Crystal, Symmetry, Functional, Result
CePd2Si2, "I4/mmm, tetragonal", r2SCAN, conventional cell volume (10 atoms) 177.5 Å³
AgNO3 (silver nitrate), "R-3c, rhombohedral", PBEsol, "conventional cell volume (hexagonal axes, 30 atoms) 274.2 Å³; volume per atom 9.140 Å³"
rutile hafnium oxide, -, r2SCAN+rVV10, conventional cell volume (6 atoms) 74.87 Å³; volume per atom 12.48 Å³
Mg4P2Te, "R3m, rhombohedral", HSE06, "conventional cell volume (hexagonal axes, Z = 3) 488.5 Å³"
NaGaTe2, "I4/mcm, tetragonal", r2SCAN, conventional cell volume (16 atoms) 466.2 Å³
Pb2SSe, "P4/nmm, tetragonal", rev-vdW-DF2, conventional cell volume 223.5 Å³; number of atoms in the cell 8
B2PN, P-4m2, PET-OMAD-S (machine-learned potential), conventional cell volume 34.61 Å³; number of atoms in the cell 4
NbSeCl, "P21/m, monoclinic", r2SCAN+rVV10, conventional cell volume 134.3 Å³; number of formula units Z 2